DFT results

When the Mn-Fe-Co compound MnFe$_{3}$Co$_{4}$ (R-3m) is calculated with r²SCAN, the current spin polarisation (positive for majority spin) is 93 %, the smallest unscreened plasma frequency for any polarisation direction is 5.07 eV, the maximum directional plasma frequency ω$_{p}$,max is 5.46 eV, the bulk resistivity times mean free path, ρ$_{0λ}$ is 16.3 10⁻¹⁶ Ω m², the ρλ along the best axis is 15.1 10⁻¹⁶ Ω m² and the product of bulk resistivity and mean free path along the least favourable axis is 17.0 10⁻¹⁶ Ω m². When the Ta-Ir compound TaIr$_{2}$ (Cmmm) is calculated with r²SCAN, the current spin polarisation (positive for majority spin) is 0.00 %, the smallest unscreened plasma frequency for any polarisation direction is 2.66 eV, the maximum directional plasma frequency ω$_{p}$,max is 4.47 eV, the bulk resistivity times mean free path, ρ$_{0λ}$ is 17.3 10⁻¹⁶ Ω m², the ρλ along the best axis is 12.0 10⁻¹⁶ Ω m² and the product of bulk resistivity and mean free path along the least favourable axis is 29.0 10⁻¹⁶ Ω m². We ran r²SCAN on TiTe5 (Cmcm) and found that its current spin polarisation (positive for majority spin) is 0.00 %, its smallest unscreened plasma frequency for any polarisation direction is 0.34 eV, its maximum directional plasma frequency ω$_{p}$,max is 2.88 eV, its bulk resistivity times mean free path, ρ$_{0λ}$ is 58.4 10⁻¹⁶ Ω m², its ρλ along the best axis is 35.9 10⁻¹⁶ Ω m² and its v$_{F}$ (rms) is 5.64 10⁵ m/s. When GaAl2C (P63/mmc) is calculated with r²SCAN, the current spin polarisation (positive for majority spin) is 0.00 %, the smallest unscreened plasma frequency for any polarisation direction is 3.29 eV, the maximum directional plasma frequency ω$_{p}$,max is 6.50 eV, the bulk resistivity times mean free path, ρ$_{0λ}$ is 17.4 10⁻¹⁶ Ω m², the ρλ along the best axis is 13.9 10⁻¹⁶ Ω m² and the product of bulk resistivity and mean free path along the least favourable axis is 34.9 10⁻¹⁶ Ω m². We ran r²SCAN on Cr5Si3 (I4/mcm) and found that its current spin polarisation (positive for majority spin) is 0.00 %, its smallest unscreened plasma frequency for any polarisation direction is 1.03 eV, its maximum directional plasma frequency ω$_{p}$,max is 1.90 eV, its bulk resistivity times mean free path, ρ$_{0λ}$ is 35.7 10⁻¹⁶ Ω m², its ρλ along the best axis is 20.8 10⁻¹⁶ Ω m² and its product of bulk resistivity and mean free path along the least favourable axis is 55.5 10⁻¹⁶ Ω m².